First-principles data

Compound & Symmetry & Method & Result \\
\hline
V2TaAg2S6 & #2 & r2SCAN meta-GGA & electron density of states mass 4.4 m_e; effective density of conduction states at 300 K 2.3e+20 per cm³; distance to the next conduction band of its spin 0.02 eV; hole mass 1.8 m_e; hole density of states mass 1.7 m_e; effective density of valence states at 300 K 5.7e+19 per cm³ \\
CaPbC2O6 & #148 & r2SCAN meta-GGA & electron density of states mass 4.7 m_e; effective density of conduction states at 300 K 2.6e+20 per cm³; distance to the next conduction band 0.78 eV; hole mass 5.1 m_e; hole density of states mass 15 m_e; effective density of valence states at 300 K 1.4e+21 per cm³ \\
TaCuO3 & #148 & r2SCAN meta-GGA & electron density of states mass 9.0 m_e; effective density of conduction states at 300 K 6.8e+20 per cm³; distance to the next conduction band 0.15 eV; hole mass 9.9 m_e; hole density of states mass 22 m_e; effective density of valence states at 300 K 2.5e+21 per cm³ \\
V2Nb2SrO11 & #166 & r2SCAN meta-GGA & electron density of states mass 1.8 m_e; effective density of conduction states at 300 K 6.2e+19 per cm³; distance to the next conduction band 0.00 eV; hole mass 2.2 m_e; hole density of states mass 3.3 m_e; effective density of valence states at 300 K 1.5e+20 per cm³ \\
AlMgLa3Te7 & #173 & r2SCAN+rVV10 & electron density of states mass 1.9 m_e; effective density of conduction states at 300 K 6.7e+19 per cm³; distance to the next conduction band 0.00 eV; hole mass 0.82 m_e; hole density of states mass 1.4 m_e; effective density of valence states at 300 K 4e+19 per cm³ \\
CuHgF3 & P-1 & r2SCAN meta-GGA & electron density of states mass 8.5 m_e; effective density of conduction states at 300 K 6.2e+20 per cm³; distance to the next conduction band of its spin 0.04 eV; hole mass 18 m_e; hole density of states mass 13 m_e; effective density of valence states at 300 K 1.1e+21 per cm³ \\
FrHS3 & #4 & r2SCAN+rVV10 & electron density of states mass 1.2 m_e; effective density of conduction states at 300 K 3.1e+19 per cm³; distance to the next conduction band 0.67 eV; hole mass 3.3 m_e; hole density of states mass 5.1 m_e; effective density of valence states at 300 K 2.9e+20 per cm³ \\
C10H10Cl2N6O & #2 & r2SCAN+rVV10 & electron density of states mass 8.7 m_e; effective density of conduction states at 300 K 6.4e+20 per cm³; distance to the next conduction band 0.00 eV; hole mass 27 m_e; hole density of states mass 11 m_e; effective density of valence states at 300 K 8.7e+20 per cm³ \\
RbAgSe4 & P212121 & r2SCAN+rVV10 & electron density of states mass 1.6 m_e; effective density of conduction states at 300 K 5e+19 per cm³; distance to the next conduction band 0.00 eV; hole mass 2.3 m_e; hole density of states mass 4.9 m_e; effective density of valence states at 300 K 2.7e+20 per cm³ \\
P4O3S6 & #11 & r2SCAN+rVV10 & electron density of states mass 3.1 m_e; effective density of conduction states at 300 K 1.4e+20 per cm³; distance to the next conduction band 0.02 eV; hole mass 3.0 m_e; hole density of states mass 3.3 m_e; effective density of valence states at 300 K 1.5e+20 per cm³ \\
T2-Al2MgC2 & - & r2SCAN meta-GGA & electron density of states mass 1.3 m_e; effective density of conduction states at 300 K 3.6e+19 per cm³; distance to the next conduction band 2.03 eV; hole mass 0.64 m_e; hole density of states mass 3.2 m_e; effective density of valence states at 300 K 1.4e+20 per cm³ \\
C10H4F2O2S & #62 & r2SCAN+rVV10 & electron density of states mass 5.4 m_e; effective density of conduction states at 300 K 3.2e+20 per cm³; distance to the next conduction band 0.00 eV; hole mass 16 m_e; hole density of states mass 15 m_e; effective density of valence states at 300 K 1.4e+21 per cm³ \\
AlNiMg14O16 & #47 & r2SCAN+U & electron density of states mass 0.38 m_e; effective density of conduction states at 300 K 5.9e+18 per cm³; distance to the next conduction band of its spin 1.60 eV; hole mass 47 m_e; hole density of states mass 13 m_e; effective density of valence states at 300 K 1.2e+21 per cm³ \\
Y3PO3 & C2/m & r2SCAN meta-GGA & electron density of states mass 3.2 m_e; effective density of conduction states at 300 K 1.4e+20 per cm³; distance to the next conduction band 0.09 eV; hole mass 0.45 m_e; hole density of states mass 2.0 m_e; effective density of valence states at 300 K 7e+19 per cm³ \\
GaLuO3 & #194 & r2SCAN meta-GGA & electron density of states mass 0.34 m_e; effective density of conduction states at 300 K 5e+18 per cm³; distance to the next conduction band 1.11 eV; hole mass 1.4 m_e; hole density of states mass 2.1 m_e; effective density of valence states at 300 K 7.5e+19 per cm³ \\
C12H11N3O2 & #2 & r2SCAN+rVV10 & electron density of states mass 6.6 m_e; effective density of conduction states at 300 K 4.2e+20 per cm³; distance to the next conduction band 0.08 eV; hole mass 18 m_e; hole density of states mass 12 m_e; effective density of valence states at 300 K 1.1e+21 per cm³ \\
NdTl2KBr6 & #146 & r2SCAN+rVV10 & electron density of states mass 4.2 m_e; effective density of conduction states at 300 K 2.2e+20 per cm³; distance to the next conduction band 0.09 eV; hole mass 4.1 m_e; hole density of states mass 3.7 m_e; effective density of valence states at 300 K 1.8e+20 per cm³ \\
C7H6N2O5 & #9 & r2SCAN+rVV10 & electron density of states mass 18 m_e; effective density of conduction states at 300 K 1.9e+21 per cm³; distance to the next conduction band 0.00 eV; hole mass 19 m_e; hole density of states mass 18 m_e; effective density of valence states at 300 K 2e+21 per cm³ \\
Ag5SiO4 & #58 & r2SCAN meta-GGA & electron density of states mass 1.2 m_e; effective density of conduction states at 300 K 3.2e+19 per cm³; distance to the next conduction band 0.00 eV; hole mass 1.9 m_e; hole density of states mass 1.8 m_e; effective density of valence states at 300 K 5.9e+19 per cm³ \\
MnSr2Si2O7 melilite & - & r2SCAN+U & electron density of states mass 0.47 m_e; effective density of conduction states at 300 K 8e+18 per cm³; distance to the next conduction band of its spin 1.73 eV; hole density of states mass 19 m_e; effective density of valence states at 300 K 2.1e+21 per cm³; distance to the next valence band of its spin 0.36 eV \\
C16H12O2 & P21 & r2SCAN+rVV10 & electron density of states mass 16 m_e; effective density of conduction states at 300 K 1.6e+21 per cm³; distance to the next conduction band 0.00 eV; hole mass 23 m_e; hole density of states mass 12 m_e; effective density of valence states at 300 K 1e+21 per cm³ \\
AgMnP2O8 & #12 & r2SCAN+U & electron density of states mass 1.4 m_e; effective density of conduction states at 300 K 4.3e+19 per cm³; distance to the next conduction band of its spin 1.21 eV; hole mass 1.5 m_e; hole density of states mass 2.4 m_e; effective density of valence states at 300 K 9.6e+19 per cm³ \\
LiRbSe & #129 & r2SCAN+rVV10 & electron density of states mass 0.29 m_e; effective density of conduction states at 300 K 3.9e+18 per cm³; distance to the next conduction band 0.62 eV; hole mass 1.4 m_e; hole density of states mass 2.8 m_e; effective density of valence states at 300 K 1.2e+20 per cm³ \\
Ba3TeO6 & #148 & r2SCAN meta-GGA & electron density of states mass 0.57 m_e; effective density of conduction states at 300 K 1.1e+19 per cm³; distance to the next conduction band 1.22 eV; hole mass 3.0 m_e; hole density of states mass 6.4 m_e; effective density of valence states at 300 K 4.1e+20 per cm³ \\